| compound | space group | system | theory | result |
|---|---|---|---|---|
| Zr6ZnSb2 | P-62m | at 1 gigapascals | vdW-DF2 | near-Fermi-level density of states (DOS, window half-width ≈ 0.2 eV) 0.701 states/eV per atom |
| MoOBr2I2 | C2/m | - | vdW-DF-cx | volume 27.6 Å^3/atom |
| Na2CoSe2 | Ibam | - | r2SCAN meta-GGA | slope of E_g versus pressure -41.5 meV/GPa; calculated derivative of the band gap with respect to ln V 1.30 eV; calculated direct band gap deformation potential ∂E_g,dir/∂ln V 1.57 eV; normalized volume derivative of the magnetic moment, (V/M)(dM/dV) 0.26; K 31.3 GPa |
| Ba2NiIrGa6 | R-3m | - | r2SCAN meta-GGA | interband imaginary permittivity ε″ at 3 eV 15; interband imaginary permittivity ε″ at 5 eV 6.2 |